compound & space group & method & ε∞ (HSE06) & experiment \\
\hline
BeCdSi2As4 & #82 & HSE06, on the structure from r²SCANh & 10.08 & - \\
ilmenite-type lithium metaniobate & - & HSE06, on the structure from r²SCAN & 3.95 & LiNbO3 (R3c): electronic permittivity = 4.5 (single crystal, at 1060 nm, square of refractive index at 1.06 um) \\